DFT results

Within DFT (r2SCAN), Pt₄LaSi in Cmcm is found to have a resistivity times mean free path along worst axis of 34.8 ×10⁻¹⁶ Ω m². Rh₂Co in Cm was studied in DFT (r2SCAN), where its resistivity times mean free path along worst axis equals 9.84 ×10⁻¹⁶ Ω m² and its spin polarisation of current equals -1 %.